Simulation summary

[r²SCAN+rVV10 and r²SCAN] Ag3InTiSe4 (P-43m, #215): electron Fröhlich coupling constant = 1.40, binding energy of the electron polaron = 23 meV, electron effective mass including polaronic renormalisation = 1.6 m_e, Fröhlich coupling constant α for holes = 1.08, hole polaron binding energy = 18 meV, polaron effective mass mp* (holes) = 0.86 m_e
[r²SCAN+rVV10 and r²SCAN] ErAgTe2 (P-42_1m, #113): electron Fröhlich coupling constant = 0.748, binding energy of the electron polaron = 13 meV, electron effective mass including polaronic renormalisation = 0.39 m_e, Fröhlich coupling constant α for holes = 0.786, hole polaron binding energy = 14 meV, polaron effective mass mp* (holes) = 0.46 m_e
[r2SCAN] Cd2Ge2AsP3 (C2): electron Fröhlich coupling constant = 0.086, binding energy of the electron polaron = 3.0 meV, electron effective mass including polaronic renormalisation = 0.082 m_e, Fröhlich coupling constant α for holes = 0.149, hole polaron binding energy = 5.2 meV, average longitudinal optical (LO) phonon energy = 35 meV
[r²SCAN+rVV10 and r²SCAN] KGaCl4 (Pnna, #52): electron Fröhlich coupling constant = 3.24, binding energy of the electron polaron = 77 meV, electron effective mass including polaronic renormalisation = 1.1 m_e, Fröhlich coupling constant α for holes = 7.63, average longitudinal optical (LO) phonon energy = 23 meV
[r²SCAN+rVV10 and r²SCAN] NbS2Cl2 (C2/m, #12): electron Fröhlich coupling constant = 1.09, binding energy of the electron polaron = 37 meV, electron effective mass including polaronic renormalisation = 2.7 m_e, Fröhlich coupling constant α for holes = 1.31, hole polaron binding energy = 45 meV, polaron effective mass mp* (holes) = 3.2 m_e
[r²SCAN+rVV10 and r²SCAN] SnBS3 (P2_1/c, #14): electron Fröhlich coupling constant = 2.01, binding energy of the electron polaron = 43 meV, electron effective mass including polaronic renormalisation = 1.1 m_e, Fröhlich coupling constant α for holes = 2.58, hole polaron binding energy = 57 meV, polaron effective mass mp* (holes) = 2.3 m_e
[r2SCAN] ZnAlON (Pmc2_1, #26): electron Fröhlich coupling constant = 0.938, binding energy of the electron polaron = 72 meV, electron effective mass including polaronic renormalisation = 0.33 m_e, Fröhlich coupling constant α for holes = 1.83, hole polaron binding energy = 143 meV, polaron effective mass mp* (holes) = 1.5 m_e
[r2SCAN] LaYS3 (P2_1/m, #11): electron Fröhlich coupling constant = 1.42, binding energy of the electron polaron = 49 meV, electron effective mass including polaronic renormalisation = 0.64 m_e, Fröhlich coupling constant α for holes = 1.66, hole polaron binding energy = 59 meV, polaron effective mass mp* (holes) = 0.91 m_e
[r²SCAN+rVV10 and r²SCAN] VO(PO4) (P4/n, #85): electron Fröhlich coupling constant = 4.09, average longitudinal optical (LO) phonon energy = 95 meV
[r²SCAN+rVV10 and r²SCAN] SiTe (Cmc2_1, #36): electron Fröhlich coupling constant = 0.238, binding energy of the electron polaron = 3.9 meV, electron effective mass including polaronic renormalisation = 0.24 m_e, average longitudinal optical (LO) phonon energy = 15 meV
[r²SCAN+rVV10 and r²SCAN] Pb2Bi2Se5 (P-3m1, #164): electron Fröhlich coupling constant = 0.569, binding energy of the electron polaron = 11 meV, electron effective mass including polaronic renormalisation = 0.21 m_e, Fröhlich coupling constant α for holes = 0.700, hole polaron binding energy = 13 meV, polaron effective mass mp* (holes) = 0.34 m_e
[r2SCAN] LaRhTeO6 (P-31c, #163): electron Fröhlich coupling constant = 4.78, binding energy of the electron polaron = 248 meV, average longitudinal optical (LO) phonon energy = 48 meV
[r2SCAN] Zn2SnO4 (Cmmm, #65): electron Fröhlich coupling constant = 1.33, binding energy of the electron polaron = 68 meV, electron effective mass including polaronic renormalisation = 0.26 m_e, Fröhlich coupling constant α for holes = 5.78, average longitudinal optical (LO) phonon energy = 50 meV
[r2SCAN] BiMgO3 (R3, #146): electron Fröhlich coupling constant = 2.73, binding energy of the electron polaron = 168 meV, electron effective mass including polaronic renormalisation = 2.5 m_e, Fröhlich coupling constant α for holes = 4.12, hole polaron binding energy = 258 meV, average longitudinal optical (LO) phonon energy = 59 meV
[r2SCAN] BaAl4S7 (Pmn2_1, #31): electron Fröhlich coupling constant = 2.99, binding energy of the electron polaron = 70 meV, electron effective mass including polaronic renormalisation = 1.1 m_e, Fröhlich coupling constant α for holes = 5.36, hole polaron binding energy = 129 meV, average longitudinal optical (LO) phonon energy = 22 meV
[r²SCAN+rVV10 and r²SCAN] InGa2Te3 (C2/m, #12): electron Fröhlich coupling constant = 0.311, binding energy of the electron polaron = 6.5 meV, electron effective mass including polaronic renormalisation = 0.28 m_e, average longitudinal optical (LO) phonon energy = 21 meV
[r2SCAN] Ba4Bi2O9 (P-1, #2): electron Fröhlich coupling constant = 2.77, binding energy of the electron polaron = 128 meV, electron effective mass including polaronic renormalisation = 1.4 m_e, average longitudinal optical (LO) phonon energy = 44 meV
[r2SCAN] Li8Ta2O9 (P-1, #2): electron Fröhlich coupling constant = 3.94, binding energy of the electron polaron = 342 meV, average longitudinal optical (LO) phonon energy = 81 meV
[r²SCAN+rVV10 and r²SCAN] SnSb2Se5 (P1, #1): electron Fröhlich coupling constant = 1.24, binding energy of the electron polaron = 22 meV, electron effective mass including polaronic renormalisation = 0.91 m_e, Fröhlich coupling constant α for holes = 1.81, hole polaron binding energy = 32 meV, polaron effective mass mp* (holes) = 1.9 m_e
[r2SCAN] wurtzite ZnS (P6_3mc, #186): electron Fröhlich coupling constant = 0.534, binding energy of the electron polaron = 23 meV, electron effective mass including polaronic renormalisation = 0.22 m_e, Fröhlich coupling constant α for holes = 1.11, hole polaron binding energy = 48 meV, polaron effective mass mp* (holes) = 1.2 m_e
[r2SCAN] ZnSe (P6_3mc, #186): electron Fröhlich coupling constant = 0.378, binding energy of the electron polaron = 12 meV, electron effective mass including polaronic renormalisation = 0.13 m_e, Fröhlich coupling constant α for holes = 0.872, hole polaron binding energy = 27 meV, polaron effective mass mp* (holes) = 0.99 m_e
[r²SCAN+rVV10 and r²SCAN] Ba3SmInS6 (R-3c, #167): electron Fröhlich coupling constant = 1.74, binding energy of the electron polaron = 58 meV, electron effective mass including polaronic renormalisation = 0.71 m_e, Fröhlich coupling constant α for holes = 3.03, hole polaron binding energy = 105 meV, polaron effective mass mp* (holes) = 3.5 m_e
[r2SCAN] Bi6HfO8(PO4)2 (C2, #5): electron Fröhlich coupling constant = 2.66, binding energy of the electron polaron = 129 meV, electron effective mass including polaronic renormalisation = 1.0 m_e, average longitudinal optical (LO) phonon energy = 47 meV
[r2SCAN] BiNbO4 (I4_1/a, #88): electron Fröhlich coupling constant = 3.07, binding energy of the electron polaron = 177 meV, electron effective mass including polaronic renormalisation = 3.1 m_e, Fröhlich coupling constant α for holes = 3.13, hole polaron binding energy = 182 meV